Simulation summary

Within r²SCAN+U, SrMn4O8 [R-3m] is found to have a net moment of 4.21 μB/formula unit.
L12 FePd3 was studied in MS-PBEl, where its net moment equals 4.45 μB/formula unit.
Within r²SCAN+rVV10, Cl6TaTlXe [F-43m, cubic] is found to have a net moment of 0.00 μB/formula unit.
Within r²SCAN+rVV10, CrMn2S6Sn [R3, rhombohedral] (remark: another spin order may be lower) is found to have a net moment of 11.97 μB/formula unit.
Lu2TiTa2Ru10Sn5 [I4/mmm] was studied in r²SCAN, where its net moment equals 0.00 μB/formula unit.
CCrNW [R3m, rhombohedral] was studied in GGA-PBE (remark: another spin order may be lower), where its net moment equals 1.00 μB/formula unit.
BaNbO6PrSr [P-1, triclinic] was studied in HSE (remark: 4f moments left out), where its net moment equals 0.00 μB/formula unit.
BiNa2O6Ta [R3, rhombohedral] was studied in r²SCAN+rVV10, where its net moment equals 0.00 μB/formula unit.
Ni3PtS4 [P42/m, tetragonal] was studied in GGA-PBE, where its net moment equals 0.00 μB/formula unit.
Within r²SCAN+rVV10, C18H16CoN6O2S2 [P-1, triclinic] is found to have a net moment of 3.00 μB/formula unit.
Within r²SCAN+rVV10, AgCd2LuTe4 [I-42m, tetragonal] is found to have a net moment of 0.00 μB/formula unit.
Within PBEsol+SOC, Cu2FeMgN [P4/mmm, tetragonal] is found to have a net moment of 0.00 μB/formula unit.
As4Ca3Co4 [I-43m, cubic] was studied in r²SCAN, where its net moment equals 0.00 μB/formula unit.
Within GGA-PBEsol, Co2FeGa [Fm-3m, cubic] is found to have a net moment of 4.99 μB/formula unit.
Within r²SCAN, ErGaMg [P-62m, hexagonal] (remark: 4f moments left out) is found to have a net moment of 0.00 μB/formula unit.
Within GGA-PBEsol, Si6Ta3V7 [P-62m, hexagonal] is found to have a net moment of 0.00 μB/formula unit.